DFT results

Valence-band holes in Ba$_{2}$Ga$_{2}$SiO$_{7}$ (P2$_{1}$, monoclinic) was studied in r2SCAN+SOC (remark: The holes are so heavy that they may hop rather than move in bands, which the calculation assumes), where its highest power factor over relaxation time (300 K) equals 7.1 ×10¹⁰ W/(m K² s), its highest power factor over relaxation time (600 K) equals 6.4 ×10¹⁰ W/(m K² s) and its highest power factor over relaxation time (900 K) equals 5.4 ×10¹⁰ W/(m K² s).
Within HSE06+SOC, mobile electrons in Ag$_{2}$HgSiSe$_{2}$S$_{2}$ (Fmm2, orthorhombic) is found to have a highest power factor over relaxation time (with a coefficient of at least 100 microvolt per K, 600 K) of 4.6 ×10¹⁰ W/(m K² s) and a highest power factor over relaxation time (with a coefficient of at least 100 microvolt per K, 900 K) of 10 ×10¹⁰ W/(m K² s).
Within r2SCAN+SOC, electrons in rutile GeO2 (P42/mnm) is found to have a highest power factor over relaxation time (300 K) of 2.1 ×10¹⁰ W/(m K² s), a highest power factor over relaxation time (600 K) of 5.9 ×10¹⁰ W/(m K² s) and a highest power factor over relaxation time (900 K) of 11 ×10¹⁰ W/(m K² s).
Within HSE06+SOC, holes in K2Mg(NH2)4 (P21/c) (remark: The holes are so heavy that they may hop rather than move in bands, which the calculation assumes) is found to have a highest power factor over relaxation time (300 K) of 8.9 ×10¹⁰ W/(m K² s), a highest power factor over relaxation time (600 K) of 7.9 ×10¹⁰ W/(m K² s) and a highest power factor over relaxation time (900 K) of 6.5 ×10¹⁰ W/(m K² s).
Valence-band holes in BeGeP$_{2}$ (I-42d, tetragonal) was studied in HSE06+SOC, where its highest power factor over relaxation time (with a coefficient of at least 100 microvolt per K, 300 K) equals 14 ×10¹⁰ W/(m K² s).
Valence-band holes in aluminium orthophosphate (AlPO$_{4}$) (P6$_{2}$22, hexagonal) was studied in r2SCAN+SOC (remark: The holes are so heavy that they may hop rather than move in bands, which the calculation assumes), where its highest power factor over relaxation time (300 K) equals 23 ×10¹⁰ W/(m K² s), its highest power factor over relaxation time (600 K) equals 28 ×10¹⁰ W/(m K² s) and its highest power factor over relaxation time (900 K) equals 29 ×10¹⁰ W/(m K² s).
Mobile electrons in SrBi$_{2}$O$_{6}$ (strontium bismuth oxide) (P-31m, trigonal) was studied in r2SCAN+SOC, where its highest power factor over relaxation time (300 K) equals 2.6 ×10¹⁰ W/(m K² s), its highest power factor over relaxation time (600 K) equals 7.2 ×10¹⁰ W/(m K² s) and its highest power factor over relaxation time (900 K) equals 13 ×10¹⁰ W/(m K² s).
Within HSE06+SOC, valence-band holes in Ge$_{2}$OF$_{4}$ (Cc, monoclinic) (remark: The holes are so heavy that they may hop rather than move in bands, which the calculation assumes) is found to have a highest power factor over relaxation time (300 K) of 5.7 ×10¹⁰ W/(m K² s), a highest power factor over relaxation time (600 K) of 11 ×10¹⁰ W/(m K² s) and a highest power factor over relaxation time (900 K) of 13 ×10¹⁰ W/(m K² s).
Within r2SCAN+SOC, valence-band holes in Y$_{4}$Al$_{4}$O$_{11}$ (yttrium aluminum oxide) (P1, triclinic) is found to have a highest power factor over relaxation time (300 K) of 7.7 ×10¹⁰ W/(m K² s), a highest power factor over relaxation time (600 K) of 14 ×10¹⁰ W/(m K² s) and a highest power factor over relaxation time (900 K) of 20 ×10¹⁰ W/(m K² s).
Within HSE06+SOC, valence-band holes in barium metatitanate (BaTiO$_{3}$) (P2$_{1}$/m, monoclinic) is found to have a highest power factor over relaxation time (300 K) of 12 ×10¹⁰ W/(m K² s), a highest power factor over relaxation time (600 K) of 25 ×10¹⁰ W/(m K² s) and a highest power factor over relaxation time (900 K) of 32 ×10¹⁰ W/(m K² s).
Valence-band holes in BaSr$_{2}$S$_{3}$ (barium strontium sulfide) (P-3m1, trigonal) was studied in r2SCAN+SOC, where its highest power factor over relaxation time (300 K) equals 12 ×10¹⁰ W/(m K² s) and its highest power factor over relaxation time (900 K) equals 56 ×10¹⁰ W/(m K² s).
Within HSE06+SOC, valence-band holes in K$_{2}$Sn$_{2}$S$_{5}$ (potassium tin sulfide) (C2/c, monoclinic) is found to have a highest power factor over relaxation time (300 K) of 9.6 ×10¹⁰ W/(m K² s) and a highest power factor over relaxation time (600 K) of 19 ×10¹⁰ W/(m K² s).
Holes in CuInZrS3 (Cmcm) was studied in r2SCAN+SOC (remark: The undoped crystal's own electrons and holes change the coefficient by 10 μV/K or more up to 10¹⁸ per cm³ at 600 K and up to 10¹⁹ at 900 K, and the second set's often at heavier doping and lower temperature too. Those values hang on the gap, and on giving electrons and holes the same relaxation time. r2SCAN usually makes a gap too narrow. HSE06 gives these bands a gap of 1.14 eV), where its highest power factor over relaxation time (300 K) equals 7.5 ×10¹⁰ W/(m K² s), its highest power factor over relaxation time (600 K) equals 18 ×10¹⁰ W/(m K² s) and its highest power factor over relaxation time (900 K) equals 32 ×10¹⁰ W/(m K² s).
Within HSE06+SOC, valence-band holes in sulvanite-type copper niobium selenide is found to have a highest power factor over relaxation time (300 K) of 12 ×10¹⁰ W/(m K² s), a highest power factor over relaxation time (600 K) of 33 ×10¹⁰ W/(m K² s) and a highest power factor over relaxation time (900 K) of 51 ×10¹⁰ W/(m K² s).
Mobile electrons in magnesium metasilicate (MgSiO$_{3}$) (Pbcn, orthorhombic) was studied in HSE06+SOC, where its highest power factor over relaxation time (300 K) equals 2.8 ×10¹⁰ W/(m K² s), its highest power factor over relaxation time (600 K) equals 7.6 ×10¹⁰ W/(m K² s) and its highest power factor over relaxation time (900 K) equals 14 ×10¹⁰ W/(m K² s).
Within HSE06+SOC, mobile electrons in HgIn$_{4}$As$_{4}$Se (R3m, rhombohedral) is found to have a highest power factor over relaxation time (with a coefficient of at least 100 microvolt per K, 900 K) of 3.2 ×10¹⁰ W/(m K² s).